Computed values

tetragonal Au$_3$Ba$_2$In$_4$Zn (P$\bar{4}$m2)
functional: r2SCAN
resistivity times mean free path along worst axis: 30.4 ×10⁻¹⁶ Ω m²

tetragonal CuMgMnRh (I$\bar{4}$m2)
functional: r2SCAN
largest spin moment within a sphere: 3.93 μB

Ag2TeS (Cmc21), holes
functional: r2SCAN + spin-orbit coupling
remark: The undoped crystal's own electrons and holes change the coefficient by 10 μV/K or more up to 10²⁰ per cm³ at 300 K, up to 10²⁰ at 600 K and up to 10²¹ at 900 K, and the second set's often at heavier doping and lower temperature too. Those values, of which some even have their sign reversed, hang on the overlap, and on giving electrons and holes the same relaxation time. r2SCAN can close a real gap. HSE06 gives these bands no gap
Seebeck coefficient at 600 K (doping 1e+18 per cm³): -30 μV/K
Seebeck coefficient at 600 K (doping 1e+19 per cm³): -29 μV/K
Seebeck coefficient at 600 K (doping 1e+20 per cm³): -27 μV/K
Seebeck coefficient at 600 K (doping 1e+21 per cm³): 24 μV/K

trigonal F$_6$KLaSr (P3)
functional: EV93
mean electronic relative permittivity: 2.397
long-wavelength refractive index (mean over directions): 1.548
birefringence (extraordinary less ordinary index): 0.023

hexagonal IrMgSiZn (P$\bar{6}$m2)
functional: r2SCAN
permittivity at 633 nm (ε1): 4.9
permittivity at 633 nm (ε2): 12

amorphous Sb48Ge16Se20Te16
functional: r2SCAN with HSE06's shift
remark: a learned potential made the glass
refractive index at 1550 nm: 5.046

monoclinic Ge$_4$O$_9$Sn (C2)
functional: r2SCAN
formation energy: -1.69 eV/atom

tetragonal MoNi$_3$Pt$_4$ (I4/mmm), under an applied pressure of 3 GPa
functional: r2SCAN
volume: 13.4 Å³/atom